r2SCAN+rVV10 gives tetragonal AlSr3O4F [I4/mcm] a magnetic moment of 0.00 μB per formula unit.

hybrid DFT (HSE06) gives orthorhombic BeCu12Ca3O16 [Fmm2] a total spin moment per formula unit of 0.00 μB.

DFT-PBEsol predicts that IrOs2O6 [P42/mnm] has a magnetic moment of 0.00 μB per formula unit.

r2SCAN+rVV10 predicts that Bi6MoO12 [R-3] has a net moment m per formula unit of 0.00 μB.

r2SCAN+rVV10 gives cubic InTcZr2 [Fm-3m] a magnetic moment of 0.00 μB per formula unit.

hybrid DFT (HSE06) predicts that trigonal CeLa2As3 [P-3m1] has a magnetic moment per formula unit of 1.0 μB.

DFT (r2SCAN) gives chalcopyrite magnesium silicon arsenide a magnetic moment per formula unit of 0.00 μB.

DFT (r2SCAN) predicts that MnNi4Si4Ge2 [C2] (remark: another spin order may be lower) has a magnetic moment of 4.23 μB per formula unit.

DFT (r2SCAN) predicts that tetragonal Ni2TlSe2 [I4/mmm] has a net moment per formula unit of 0.00 μB.

r2SCAN+rVV10 gives rhombohedral Y4Ba3O9 [R32] a magnetic moment of 0.00 μB/formula unit.

DFT (r2SCAN) gives LaNiBN [P4/nmm] a total spin moment of 0.00 μB/formula unit.

r2SCAN+D4 predicts that hexagonal IrSeI [P6_3mc] has a magnetic moment of 0.00 μB per formula unit.

DFT (r2SCAN) predicts that hexagonal Ga2MnV3N2 [P6_3/mmc] has a net magnetic moment of 1.11 μB per formula unit.

r2SCAN+U gives CsK2CeI6 [R3] a net moment of 1.0 μB/formula unit.

PBE+U gives triclinic Mn3Rb4O6 [P-1] a magnetic moment of 0.00 μB per formula unit.

r2SCAN+rVV10 predicts that rhombohedral OsY2I2 [R-3m] has a total magnetic moment of 0.00 μB/formula unit.

DFT (r2SCAN) gives orthorhombic VMgSiO4 [Pnma] a total magnetic moment per formula unit of 0.00 μB.

r2SCAN+rVV10 predicts that triclinic Li3Se4 [P-1] has a net moment m per formula unit of 0.00 μB.

r2SCAN+rVV10 predicts that monoclinic Sn2SbO6 [C2/c] has a magnetic moment of 0.00 μB per formula unit.

DFT (r2SCAN) predicts that orthorhombic PtCaSiO5 [P2_12_12_1] has a net moment per formula unit of 0.00 μB.

r2SCAN+U predicts that orthorhombic cobalt(III) phosphate (CoPO4) [Pna2_1] has a net magnetic moment of 0.00 μB per formula unit.

DFT (r2SCAN) gives monoclinic AlIn2TlS4 [C2/c] a magnetic moment of 0.00 μB per formula unit.

DFT (r2SCAN) gives η-Ni2Hf4O a magnetic moment of 0.00 μB/formula unit.

r2SCAN+rVV10 predicts that PVS2Se2 [P3m1] (remark: another spin order may be lower) has a total magnetic moment per formula unit of 0.98 μB.